We ran r²SCAN+rVV10 on Cs2S3 (Cmc2_1, orthorhombic) and found that its E_nonpolar − E_polar is 302 meV atom⁻¹.